Computed values

Calculations on hexagonal ZnHf₃ [P6₃/mmc] with a learned potential, on a structure that the potential relaxed and DFT didn't yield an equilibrium volume V_0 from ML force field relaxation only (no DFT relaxation) of 20.04 Å^3/atom, a MLIP formation energy (MLIP-relaxed structure, no DFT relaxation) of -0.024 eV per atom and a MLIP energy above competing phases (MLIP-relaxed structure, no DFT relaxation) of 117 meV per atom.